## Co₂Cu₃Ti₅ in P3m1
PET-OMat-S (machine-learned potential) results
lowest zone-center optical phonon frequency (negative if imaginary): 32.38 cm-1

## NOS₂Y₃ in C2/m, N vacancy (V_{N})
DD-RSH-CAM results
remark: further charges may be stable
(3+/2+) level relative to the valence band maximum: 1.58 eV
(3+/2+) level's depth below the conduction band minimum: 2.22 eV
(2+/+) level relative to the valence band maximum: 2.40 eV
(2+/+) level's depth below the conduction band minimum: 1.41 eV

## AsOSbSr₄ in I4mm, negative charge carriers (e⁻)
r2SCAN with spin–orbit coupling results
Seebeck coefficient at 300 K and a carrier concentration of 1e+18 cm⁻³: -352 μV/K
Seebeck coefficient at 300 K and a carrier concentration of 1e+19 cm⁻³: -168 μV/K
Seebeck coefficient at 300 K and a carrier concentration of 1e+20 cm⁻³: -51 μV/K

## HfInV₄ in F4̄3m
r2SCAN meta-GGA results
free-carrier plasma frequency: 3.20 eV
v_F,rms: 2.69 ×10⁵ m/s
ρ_0λ product: 14.7 ×10⁻¹⁶ Ω m²